First-principles data

[DFT (r2SCAN)] CaPd8Cu4 (space group I4/mmm): magnitude of e²qQ/h at the Cu site = 9.14 MHz, highest Cu NQR frequency = 4.65 MHz
[DFT (r2SCAN)] Ac2ScInS6 (space group P21/c): magnitude of e²qQ/h at the In site = 96.1 MHz, highest In NQR frequency = 15.9 MHz, EFG tensor eigenvalue Vzz for Ac = -15.2 ×10²¹ V/m², η of the EFG at Ac = 0.18
[DFT (r2SCAN)] La2RuAuIn (space group P2_1/m): magnitude of e²qQ/h at the In site = 351 MHz, highest In NQR frequency = 58.5 MHz
[DFT (r2SCAN)] ScAl2Ge (space group I4/mmm): magnitude of e²qQ/h at the Al site = 0.971 MHz, highest Al NQR frequency = 0.291 MHz, EFG tensor eigenvalue Vzz for Ge = 16.9 ×10²¹ V/m², η of the EFG at Ge = 0.00, magnitude of e²qQ/h at the Ge site = 80.2 MHz, highest Ge NQR frequency = 13.4 MHz
[r2SCAN+rVV10] Sr4Bi2Sb (space group I-42d): magnitude of e²qQ/h at the Bi site = 145 MHz, highest Bi NQR frequency = 23.8 MHz, EFG tensor eigenvalue Vzz for Sb = 5.33 ×10²¹ V/m², η of the EFG at Sb = 0.00, magnitude of e²qQ/h at the Sb site = 70.0 MHz, highest Sb NQR frequency = 21.0 MHz
[DFT (r2SCAN)] MgPdAu4 (space group C2/m): magnitude of e²qQ/h at the Pd site = 86.1 MHz, highest Pd NQR frequency = 25.3 MHz
[DFT (r2SCAN)] TaCu (space group Pmmn): magnitude of e²qQ/h at the Cu site = 12.4 MHz, highest Cu NQR frequency = 6.50 MHz
[DFT (r2SCAN)] Ba2CuO3 (space group Immm): magnitude of e²qQ/h at the Cu site = 20.7 MHz, highest Cu NQR frequency = 10.4 MHz
[DFT (r2SCAN)] Cu3Zn2Al (space group Cmmm): magnitude of e²qQ/h at the Al site = 0.762 MHz, highest Al NQR frequency = 0.218 MHz
[r2SCAN+rVV10] Cs3BrCl2 (space group P-3m1): magnitude of e²qQ/h at the Cl site = 0.264 MHz, highest Cl NQR frequency = 0.132 MHz
[r2SCAN+U] NiFe(BO3)2 (space group R-3): magnitude of e²qQ/h at the O site = 4.88 MHz, highest O NQR frequency = 1.46 MHz
[DFT (r2SCAN)] Ti2CoGa2 (space group I4_1/amd): magnitude of e²qQ/h at the Co site = 25.2 MHz, highest Co NQR frequency = 5.40 MHz, EFG tensor eigenvalue Vzz for Ga = 6.47 ×10²¹ V/m², η of the EFG at Ga = 0.87, magnitude of e²qQ/h at the Ga site = 26.7 MHz, highest Ga NQR frequency = 15.0 MHz
[r2SCAN+rVV10] LiNpI6 (space group P-31m): magnitude of e²qQ/h at the I site = 339 MHz, highest I NQR frequency = 99.2 MHz
[r2SCAN+rVV10] In2GaF5 (space group I4mm): magnitude of e²qQ/h at the Ga site = 6.22 MHz, highest Ga NQR frequency = 3.11 MHz
[r2SCAN+rVV10] Tl2CeAs2O6 (space group C2/m): magnitude of e²qQ/h at the As site = 169 MHz, highest As NQR frequency = 84.7 MHz
[DFT (r2SCAN)] KY2NbO6 (space group C2/m): magnitude of e²qQ/h at the Nb site = 68.3 MHz, highest Nb NQR frequency = 11.4 MHz
[DFT (r2SCAN)] Mo3Mn3Si2 (space group R32): magnitude of e²qQ/h at the Mn site = 16.6 MHz, highest Mn NQR frequency = 4.70 MHz, EFG tensor eigenvalue Vzz for Si = -0.33 ×10²¹ V/m², η of the EFG at Si = 0.21
[r2SCAN+U] CsNpI6 (space group R-3m): magnitude of e²qQ/h at the I site = 335 MHz, highest I NQR frequency = 95.7 MHz
[DFT (r2SCAN)] Ti8TaNb2 (space group C2/m): magnitude of e²qQ/h at the Nb site = 42.6 MHz, highest Nb NQR frequency = 6.92 MHz
[DFT (r2SCAN)] LaMgGa3 (space group I-4m2): magnitude of e²qQ/h at the Mg site = 6.80 MHz, highest Mg NQR frequency = 2.04 MHz
[r2SCAN+rVV10] C24H24CuN6O8S2 (space group P-1): magnitude of e²qQ/h at the S site = 3.00 MHz, highest S NQR frequency = 1.61 MHz
[DFT (r2SCAN)] ordered Na1.5Li0.5TcO3 (space group C2/m): magnitude of e²qQ/h at the Tc site = 5.97 MHz, highest Tc NQR frequency = 0.995 MHz
[DFT (r2SCAN)] BaMo6Se8 (space group R-3): magnitude of e²qQ/h at the Mo site = 1.69 MHz, highest Mo NQR frequency = 0.481 MHz
[DFT (r2SCAN)] Y2CoGa (space group Amm2): magnitude of e²qQ/h at the Ga site = 35.1 MHz, highest Ga NQR frequency = 18.0 MHz